{"compound": "SrGe₂O₅", "space_group": "C2/c", "method": "DFT (r2SCAN)", "net magnetic moment [μB per formula unit]": 0.00}
{"compound": "HfVN2F2", "space_group": "Pm", "method": "DFT (r2SCAN)", "remark": "another spin order may be lower", "total magnetic moment per formula unit [μB]": 1.00}